| formula | symmetry | method | result |
|---|---|---|---|
| As<sub>2</sub>SSe<sub>2</sub> | No. 166 | rev-vdW-DF2 | elastic constant C<sub>13</sub> 21.68 GPa; elastic constant C<sub>33</sub> 41.52 GPa; elastic constant C<sub>44</sub> 20.42 GPa; polycrystalline Poisson's ratio ν (Hill average) 0.228 |
| HfIn2Tl | I-4m2 | HISS | elastic constant C<sub>13</sub> 49.28 GPa; elastic constant C<sub>33</sub> 139.1 GPa; elastic constant C<sub>44</sub> 44.04 GPa; polycrystalline Poisson's ratio ν (Hill average) 0.270; longitudinal sound velocity v<sub>l</sub> (polycrystalline) 3.580 km s⁻¹; transverse sound velocity v<sub>t</sub> of the polycrystalline aggregate 2.011 km s⁻¹ |
| ordered Mg<sub>0.5</sub>Hg<sub>0.25</sub>Zn<sub>0.25</sub>S | No. 115 | PBEsol | elastic constant C<sub>13</sub> 55.09 GPa; elastic constant C<sub>33</sub> 77.01 GPa; elastic constant C<sub>44</sub> 27.35 GPa; polycrystalline Poisson's ratio ν (Hill average) 0.358; longitudinal sound velocity v<sub>l</sub> (polycrystalline) 4.651 km s⁻¹; transverse sound velocity v<sub>t</sub> of the polycrystalline aggregate 2.186 km s⁻¹ |
| Ba<sub>2</sub>GeTe<sub>3</sub> | No. 164 | PBEsol | elastic constant C<sub>13</sub> 31.07 GPa; elastic constant C<sub>33</sub> 58.91 GPa; elastic constant C<sub>44</sub> 33.32 GPa; polycrystalline Poisson's ratio ν (Hill average) 0.270; longitudinal sound velocity v<sub>l</sub> (polycrystalline) 3.413 km s⁻¹; transverse sound velocity v<sub>t</sub> of the polycrystalline aggregate 1.915 km s⁻¹ |
| TlBiCl<sub>6</sub> | No. 149 | rVV10 | elastic constant C<sub>13</sub> 4.54 GPa; elastic constant C<sub>33</sub> 18.41 GPa; elastic constant C<sub>44</sub> 3.54 GPa; polycrystalline Poisson's ratio ν (Hill average) 0.313 |
| BaTaP<sub>2</sub> | No. 166 | r²SCAN | elastic constant C<sub>13</sub> 64.36 GPa; elastic constant C<sub>33</sub> 178.5 GPa; elastic constant C<sub>44</sub> 78.34 GPa; polycrystalline Poisson's ratio ν (Hill average) 0.248; longitudinal sound velocity v<sub>l</sub> (polycrystalline) 4.812 km s⁻¹; transverse sound velocity v<sub>t</sub> of the polycrystalline aggregate 2.785 km s⁻¹ |
| LaH<sub>2</sub>Br | No. 166 | PBEsol+D3(BJ) | elastic constant C<sub>13</sub> 15.20 GPa; elastic constant C<sub>33</sub> 59.73 GPa; elastic constant C<sub>44</sub> 17.01 GPa; polycrystalline Poisson's ratio ν (Hill average) 0.239 |
| MgSc<sub>2</sub>Ru | No. 123 | LDA | elastic constant C<sub>13</sub> 59.60 GPa; elastic constant C<sub>33</sub> 70.80 GPa; elastic constant C<sub>44</sub> 52.63 GPa; polycrystalline Poisson's ratio ν (Hill average) 0.284; longitudinal sound velocity v<sub>l</sub> (polycrystalline) 5.280 km s⁻¹; transverse sound velocity v<sub>t</sub> of the polycrystalline aggregate 2.902 km s⁻¹ |